Pd9Au2Sn [P4/mmm, no. 123]; DFT-r2SCAN; density of states at the Fermi energy: 0.80 per eV per atom
Yb4Mg3H14 [P-62m]; r2SCAN + spin-orbit coupling (remark: The undoped crystal's own electrons and holes change the coefficient by 10 μV/K or more up to 10¹⁹ per cm³ at 300 K, up to 10²¹ at 600 K and up to 10²¹ at 900 K, and the second set's often at heavier doping and lower temperature too. Those values, of which some even have their sign reversed, hang on the gap, and on giving electrons and holes the same relaxation time. r2SCAN usually makes a gap too narrow. HSE06 gives these bands a gap of 1.83 eV; The holes are so heavy that they may hop rather than move in bands, which the calculation assumes); Seebeck tensor component Saa at 300 K without doping: -660 μV K⁻¹; Seebeck tensor component Saa at 600 K without doping: -349 μV K⁻¹; Seebeck tensor component Saa at 900 K without doping: -253 μV K⁻¹; undoped c-axis Seebeck coefficient at 300 K: -668 μV K⁻¹; undoped c-axis Seebeck coefficient at 600 K: -324 μV K⁻¹; undoped c-axis Seebeck coefficient at 900 K: -218 μV K⁻¹
LiLa2FeO6 [R-3, no. 148]; PBEsol+SOC (remark: not the ground state); electron band mass: 1.13 m_e
Si2SO3 [C2, no. 5]; DFT-r2SCAN; volume: 17 Å3/atom
Zr2CrAl3 [P6_3/mmc, no. 194]; DFT-r2SCAN; net magnetization: 0.4 μ_B/atom
Y4ScTe5 [I4/m, no. 87]; r2SCAN+rVV10; Fermi-level DOS including spin-orbit effects: 0.61 per eV per atom
Hf2Ta2C3 [C2/m, no. 12], (20-1) face, Hf-terminated, with C beneath; DFT-r2SCAN; shift of the outer Hf atoms toward the vacuum, relative to the slab midplane: -0.18 Å
CrMnAl4 [P4/mmm, no. 123]; DFT-r2SCAN; ε2 at 0.5 eV excluding the intraband (Drude) term: 17; ε2 at 0.75 eV excluding the intraband (Drude) term: 17; ε2 at 1 eV excluding the intraband (Drude) term: 20; ε2 at 1.25 eV excluding the intraband (Drude) term: 22; ε2 at 1.5 eV excluding the intraband (Drude) term: 20; ε2 at 2 eV excluding the intraband (Drude) term: 18
Ti5Fe4Ni [P4/mmm, no. 123]; r2SCAN + spin-orbit coupling; orbital magnetic moment of nickel with spins along the a axis: 0.023 μB
La2NiRhSi4 [Amm2, no. 38]; DFT-r2SCAN; PDOS(EF) of lanthanum 5d orbitals per eV per atom of La: 0.50; PDOS(EF) of lanthanum 4f orbitals per eV per atom of La: 0.074; PDOS(EF) of nickel 3d orbitals per eV per atom of Ni: 0.87; PDOS(EF) of rhodium 4d orbitals per eV per atom of Rh: 0.67; PDOS(EF) of silicon 3p orbitals per eV per atom of Si: 0.22
TiPt3–β-Ga2O3(100) interface; DFT-r2SCAN; interfacial energy σ: -0.57 J m-2
LiCaCrF6 [P-31c]; r2SCAN+U; volume: 12 Å3/atom